DFT (r2SCAN) gives the 99Ru Mössbauer spectrum of Ni3RuAl4 in P4/mmm an isomer shift against Ru metal (Ru) of -0.38 mm/s, a quadrupole coupling (Ru) of 0.45 mm/s, a field gradient Vzz (Ru) of 5.76 ×10²¹ V/m² and a field gradient's asymmetry (Ru) of 0.00.
DFT (r2SCAN) predicts that the 99Ru Mössbauer spectrum of V-Ru compound V3Ru in Immm, no. 71 has an isomer shift against Ru metal (Ru) of 0.23 mm/s, a quadrupole coupling (Ru) of 0.39 mm/s, a field gradient Vzz (Ru) of 5.02 ×10²¹ V/m² and a field gradient's asymmetry (Ru) of 0.22.
DFT (r2SCAN) gives the 99Ru Mössbauer spectrum of Cd2Ru(CN)6 in P-31m an isomer shift against Ru metal (Ru) of 0.01 mm/s, a quadrupole coupling (Ru) of -0.19 mm/s, a field gradient Vzz (Ru) of -2.51 ×10²¹ V/m² and a field gradient's asymmetry (Ru) of 0.00.
DFT (r2SCAN) gives the 99Ru Mössbauer spectrum of Ba3ZrRuO7 (barium zirconium ruthenium oxide) in I4mm, no. 107 an isomer shift against Ru metal (Ru) of -0.41 mm/s, a quadrupole coupling (Ru) of 0.66 mm/s, a field gradient Vzz (Ru) of 8.50 ×10²¹ V/m² and a field gradient's asymmetry (Ru) of 0.17.
DFT (r2SCAN) gives the 99Ru Mössbauer spectrum of Li4GeRuO6 in C2, no. 5 an isomer shift against Ru metal (Ru) of -0.24 mm/s, a quadrupole coupling (Ru) of -1.51 mm/s, a field gradient Vzz (Ru) of -19.5 ×10²¹ V/m² and a field gradient's asymmetry (Ru) of 0.05.
DFT (r2SCAN) gives the 99Ru Mössbauer spectrum of Ba-Ru-Zn compound BaRuZn3 in Pm-3m, no. 221 an isomer shift against Ru metal (Ru) of -0.31 mm/s and a quadrupole coupling (Ru) of 0.00 mm/s.
DFT (r2SCAN) gives the 99Ru Mössbauer spectrum of Ni-Ru compound NiRu2 in Cmcm, no. 63 an isomer shift against Ru metal (Ru) of 0.03 mm/s, a quadrupole coupling (Ru) of 0.15 mm/s, a field gradient Vzz (Ru) of 1.98 ×10²¹ V/m² and a field gradient's asymmetry (Ru) of 0.18.
DFT (r2SCAN) gives the 99Ru Mössbauer spectrum of TiRuOsGe (titanium ruthenium osmium germanide) in F-43m, no. 216 an isomer shift against Ru metal (Ru) of -0.50 mm/s and a quadrupole coupling (Ru) of 0.00 mm/s.
DFT (r2SCAN) predicts that the 99Ru Mössbauer spectrum of Y-Ru-Pt compound Y3RuPt2 in Cmmm, no. 65 has an isomer shift against Ru metal (Ru) of -0.20 mm/s, a quadrupole coupling (Ru) of 0.12 mm/s, a field gradient Vzz (Ru) of 1.60 ×10²¹ V/m² and a field gradient's asymmetry (Ru) of 0.33.
DFT (r2SCAN) gives the 99Ru Mössbauer spectrum of Ru-Rh-Pt-Ga compound RuRh2PtGa4 in R-3m, no. 166 an isomer shift against Ru metal (Ru) of -0.68 mm/s, a quadrupole coupling (Ru) of -0.14 mm/s, a field gradient Vzz (Ru) of -1.84 ×10²¹ V/m² and a field gradient's asymmetry (Ru) of 0.00.
DFT (r2SCAN) gives the 99Ru Mössbauer spectrum of CoMn2RuN4 in P1 an isomer shift against Ru metal (Ru) of -0.20 mm/s, a quadrupole coupling (Ru) of 0.38 mm/s, a field gradient Vzz (Ru) of 4.92 ×10²¹ V/m² and a field gradient's asymmetry (Ru) of 0.87.
DFT (r2SCAN) predicts that the 99Ru Mössbauer spectrum of Y2RuRhGa in Imm2 has an isomer shift against Ru metal (Ru) of -0.05 mm/s, a quadrupole coupling (Ru) of -1.10 mm/s, a field gradient Vzz (Ru) of -14.2 ×10²¹ V/m² and a field gradient's asymmetry (Ru) of 0.50.
DFT (r2SCAN) predicts that the 99Ru Mössbauer spectrum of SrLaCuRuO6 in Pc, no. 7 has an isomer shift against Ru metal (Ru) of 0.02 mm/s, a quadrupole coupling (Ru) of 0.33 mm/s, a field gradient Vzz (Ru) of 4.30 ×10²¹ V/m² and a field gradient's asymmetry (Ru) of 0.15.
DFT (r2SCAN) gives the 99Ru Mössbauer spectrum of Sr3Fe2RuO9 (strontium iron ruthenium oxide) in P4/mmm, no. 123 an isomer shift against Ru metal (Ru) of 0.00 mm/s, a quadrupole coupling (Ru) of -0.80 mm/s, a field gradient Vzz (Ru) of -10.3 ×10²¹ V/m² and a field gradient's asymmetry (Ru) of 0.07.
DFT (r2SCAN) gives the 99Ru Mössbauer spectrum of Y-Ru-Pd compound Y3RuPd2 in P4/mmm, no. 123 an isomer shift against Ru metal (Ru) of -0.10 mm/s, a quadrupole coupling (Ru) of 0.33 mm/s, a field gradient Vzz (Ru) of 4.30 ×10²¹ V/m² and a field gradient's asymmetry (Ru) of 0.00.
r2SCAN+rVV10 gives the 99Ru Mössbauer spectrum of Pr3RuCl3 (praseodymium ruthenium chloride) in Pnma, no. 62 an isomer shift against Ru metal (Ru) of 0.18 mm/s, a quadrupole coupling (Ru) of -1.58 mm/s, a field gradient Vzz (Ru) of -20.3 ×10²¹ V/m² and a field gradient's asymmetry (Ru) of 0.10.
DFT (r2SCAN) gives the 99Ru Mössbauer spectrum of SrRuRhAs2 (strontium ruthenium rhodium arsenide) in I-4m2, no. 119 an isomer shift against Ru metal (Ru) of -0.53 mm/s, a quadrupole coupling (Ru) of 0.04 mm/s, a field gradient Vzz (Ru) of 0.51 ×10²¹ V/m² and a field gradient's asymmetry (Ru) of 0.00.
DFT (r2SCAN) gives the 99Ru Mössbauer spectrum of SrRuAsF in P4/nmm, no. 129 an isomer shift against Ru metal (Ru) of -0.50 mm/s, a quadrupole coupling (Ru) of 0.32 mm/s, a field gradient Vzz (Ru) of 4.13 ×10²¹ V/m² and a field gradient's asymmetry (Ru) of 0.00.
DFT (r2SCAN) predicts that the 99Ru Mössbauer spectrum of Sc2RuGe (scandium ruthenium germanide) in P4/mmm, no. 123 has an isomer shift against Ru metal (Ru) of -0.13 mm/s, a quadrupole coupling (Ru) of -0.10 mm/s, a field gradient Vzz (Ru) of -1.23 ×10²¹ V/m² and a field gradient's asymmetry (Ru) of 0.00.
DFT (r2SCAN) gives the 99Ru Mössbauer spectrum of Sc-Ru-In compound Sc5RuIn4 in P4/mmm, no. 123 an isomer shift against Ru metal (Ru) of -0.02 mm/s, a quadrupole coupling (Ru) of 0.70 mm/s, a field gradient Vzz (Ru) of 8.98 ×10²¹ V/m² and a field gradient's asymmetry (Ru) of 0.00.
DFT (r2SCAN) predicts that the 99Ru Mössbauer spectrum of ThRuHg in Cmcm has an isomer shift against Ru metal (Ru) of -0.13 mm/s, a quadrupole coupling (Ru) of -0.92 mm/s, a field gradient Vzz (Ru) of -11.9 ×10²¹ V/m² and a field gradient's asymmetry (Ru) of 0.26.
DFT (r2SCAN) gives the 99Ru Mössbauer spectrum of CeRu2B2 (cerium ruthenium boride) in Fddd, no. 70 an isomer shift against Ru metal (Ru) of 0.04 mm/s, a quadrupole coupling (Ru) of 1.02 mm/s, a field gradient Vzz (Ru) of 13.2 ×10²¹ V/m² and a field gradient's asymmetry (Ru) of 0.45.
DFT (r2SCAN) gives the 99Ru Mössbauer spectrum of Ca2RuIr3Si4 (calcium ruthenium iridium silicide) in P-4m2, no. 115 an isomer shift against Ru metal (Ru) of -0.32 mm/s, a quadrupole coupling (Ru) of 0.66 mm/s, a field gradient Vzz (Ru) of 8.58 ×10²¹ V/m² and a field gradient's asymmetry (Ru) of 0.00.